Calculated properties

When disodium oxide (space group Pn-3m) is calculated with PET-OMat-S (machine-learned potential), the volume of the conventional unit cell (Z = 2) is 129.2 Å³.
We ran r2SCAN on Al2Cu6Mg (space group C2/c) and found that its unit cell volume is 462.2 Å³ and its number of atoms in the cell is 36.
We ran HSE06+D3 on CdSn2ZnO4 (space group Imm2) and found that its unit cell volume is 271.4 Å³, its number of formula units Z is 2 and its volume per atom is 16.96 Å³.
When F6LaRh (space group R-3) is calculated with r2SCAN (remark: doubtful: it relaxed to a cell whose proportions differ from the given one's by over 8%), the conventional cell volume (hexagonal axes, Z = 3) is 372.2 Å³ and the volume per atom is 15.51 Å³.
When GaNb2Rh2Sb (space group I-42d) is calculated with r2SCAN, the volume of the conventional unit cell is 445.9 Å³ and the number of atoms in the cell is 24.
When CdMg2O8Zn5 (space group Pm) is calculated with MACE-MPA-0+D3(BJ) (machine-learned potential), the cell volume is 201.1 Å³ and the number of atoms in the cell is 16.
We ran r2SCAN on AgCuSb2 (space group P-3m1) and found that its volume of the unit cell is 86.50 Å³ and its number of formula units Z is 1.
We ran PET-OMAD-S (machine-learned potential) on cadmium telluride (space group P63/mmc) and found that its unit cell volume (Z = 2) is 109.6 Å³ and its volume per atom is 27.40 Å³.
When Bi2SeTe2 (space group P21/m) is calculated with HSE06, the unit cell volume (Z = 2) is 336.8 Å³.
When HfS2Se2Sn (space group Pm) is calculated with BEEF-vdW, the unit cell volume is 163.5 Å³ and the number of atoms in the cell is 6.
We ran r2SCAN on Cd3FeIr2 (space group P4/mmm) (remark: not the ground state) and found that its cell volume V (6 atoms) is 98.73 Å³.
We ran WC on RbCaRhF6 (space group F-43m) and found that its volume of the unit cell is 503.4 Å³ and its number of atoms in the cell is 36.
When Ga5Ra3 (space group P63/mmc) is calculated with r2SCAN, the unit cell volume is 477.4 Å³ and the number of atoms in the cell is 16.
We ran r2SCAN+D3(BJ) on ordered Hf3Te0.5Se1.5 (space group Amm2) and found that its unit-cell volume (20 atoms) is 443.0 Å³.
We ran HSE06 on Ge4Nb3TiZr4 (space group I-42m) and found that its unit-cell volume (Z = 2) is 440.8 Å³.
When BaPdAgZn (space group R3m) is calculated with HSE06, the cell volume (hexagonal axes) is 305.3 Å³ and the number of atoms in the cell is 12.